monoclinic La4As2N2Se (space group C2/m)
functional: r²SCAN+rVV10
interband transition threshold: 0.59 eV
opaque-surface solar absorptance α_sol: 72 %
visible light transmission (VLT) through a 10 nm film: 59 %
spectral width of the indefinite-permittivity range: 0.00 eV
average interband ε₂ between 800 and 2500 nm: 1.6

monoclinic SnTeSe4 (space group P2/m)
functional: r²SCAN+rVV10
interband transition threshold: 0.84 eV
opaque-surface solar absorptance α_sol: 56 %
visible light transmission (VLT) through a 10 nm film: 27 %
spectral width of the indefinite-permittivity range: 0.00 eV
average interband ε₂ between 800 and 2500 nm: 4.3

TaVMn2Ir2Al2 (space group P-4m2)
functional: DFT-r2SCAN
interband transition threshold: 0.83 eV
opaque-surface solar absorptance α_sol: 44 %
visible light transmission (VLT) through a 10 nm film: 11 %
spectral width of the indefinite-permittivity range: 0.00 eV
average interband ε₂ between 800 and 2500 nm: 5.6

SnS (space group P63mc)
functional: r²SCAN+rVV10
interband transition threshold: 1.82 eV
opaque-surface solar absorptance α_sol: 68 %
visible light transmission (VLT) through a 10 nm film: 46 %
spectral width of the indefinite-permittivity range: 0.00 eV
average interband ε₂ between 800 and 2500 nm: 0.20